Simulation summary

## cubic indium phosphide (110)/cubic lanthanum phosphide (100), fit 2
r2SCAN+rVV10 results
interface separation energy: 0.682 J/m2
minimum distance across the interface d_min: 2.23 Å
interface dipole barrier: 0.546 eV

## tetragonal MnIr (101)/face-centered cubic rhodium (111)
r2SCAN+rVV10 results
interface separation energy: 5.20 J/m2
minimum distance across the interface d_min: 2.65 Å
work function difference (MnIr minus Rh): -0.24 eV